Computed values

## BiInO3 (bismuth indate) (space group Pnma)
r2SCAN+rVV10 results
volume of the unit cell (Z = 4): 271.8 Å³

## Y4SnSbSe2 (space group P2/m)
PET-OMat-S (machine-learned potential) results
unit-cell volume: 217.5 Å³
number of formula units Z: 1

## Bi13As2 (space group P-3m1)
r2SCAN+rVV10 results
unit cell volume (Z = 1): 491.1 Å³

## ScVN2 (space group R-3m)
DFT-r2SCAN results
volume of the unit cell (hexagonal axes, 12 atoms): 120.0 Å³

## MoNbN2 (space group P4/mmm)
DFT-PBEsol results
volume of the conventional unit cell: 40.77 Å³
number of atoms in the cell: 4

## Sr2Cu (space group Pnnm)
vdW-DF-C09 results
conventional cell volume (Z = 2): 223.4 Å³
volume per atom: 37.24 Å³

## MgScTa (space group I4mm)
DFT-r2SCAN results
cell volume V (Z = 2): 125.3 Å³

## Sc5Ta4S (space group I4/mmm)
DFT-HSE06 results
unit-cell volume (20 atoms): 422.2 Å³

## Y2ScInN4 (space group P2/m)
DFT-PBEsol results
volume of the unit cell (8 atoms): 104.7 Å³

## CsLiGa2Se2Cl4 (space group P1)
DFT-HSE06 results
unit cell volume: 299.2 Å³
number of atoms in the cell: 10

## RbCdBr3 (rubidium cadmium bromide) (space group P4/mbm)
DFT-r2SCAN results
unit cell volume: 326.2 Å³
number of formula units Z: 2

## PbNd2Si2S8 (space group Cc)
DFT-r2SCAN results
unit cell volume: 1256 Å³
number of formula units Z: 4
volume per atom: 24.16 Å³

## Zn2Cd2Se3Te (space group Pm)
DFT-PBEsol results
cell volume: 212.3 Å³
number of formula units Z: 1

## stannite Cu2HgSiTe4 (space group I-42m)
DFT (LDA) results
unit cell volume: 427.6 Å³
number of atoms in the cell: 16

## HfSeTe (space group P3m1)
DFT (LDA) results
cell volume V: 76.02 Å³
number of formula units Z: 1
volume per atom: 25.34 Å³

## GaAl2BP4 (space group Pm)
PET-OMat-S+D3(BJ) (machine-learned potential) results
unit cell volume (8 atoms): 141.9 Å³
volume per atom: 17.74 Å³